r2SCAN meta-GGA predicts that VPdGa (P63/mmc) (remark: not the ground state; doubtful) has a unit cell volume (Z = 2) of 84.93 Å³.
HSE06 hybrid DFT predicts that hexagonal YRbO2 (P63/mmc, #194) has a unit cell volume (Z = 2) of 136.2 Å³ and a volume per atom of 17.02 Å³.
r²SCAN+D3(BJ)-ATM gives BaCdBO3F (P-6) a unit cell volume (Z = 1) of 103.7 Å³ and a volume per atom of 14.81 Å³.
r2SCAN meta-GGA predicts that trigonal Mg2SrPAs (P3m1, #156) has a unit cell volume (5 atoms) of 120.4 Å³.